Computed values

formula & space group & method & result \\
\hline
monoclinic Cd$_5$SrSe$_6$ & C2/m & PET-OMat-S (machine-learned potential) & cell volume V (24 atoms) 602.1 Å³ \\
orthorhombic MgCaGe$_3$ & Pmn2$_1$ & DFT-PBEsol & unit-cell volume 242.6 Å³; number of formula units Z 2 \\
orthorhombic Hf$_2$GeSiO$_8$ & Cmm2 & DFT-PBE & unit cell volume 257.4 Å³; number of formula units Z 2; volume per atom 10.72 Å³ \\
monoclinic ZrHf$_2$Se$_4$S$_2$ & Cm & mBEEF & unit cell volume 457.2 Å³; number of atoms in the cell 18; volume per atom 25.40 Å³ \\
ZnSe & P3m1 & DFT-PBEsol & cell volume V (20 atoms) 447.2 Å³ \\
tetragonal TiHfSr$_3$O$_7$ & I4mm & DFT-PBE & conventional cell volume 340.0 Å³; number of atoms in the cell 24 \\
cubic RuLa & Pm-3m & DFT-PBE & volume of the unit cell (2 atoms) 45.18 Å³; volume per atom 22.59 Å³ \\
orthorhombic Al$_3$PtRhRu & Amm2 & hybrid DFT (HSE06) & cell volume V (12 atoms) 160.6 Å³; volume per atom 13.38 Å³ \\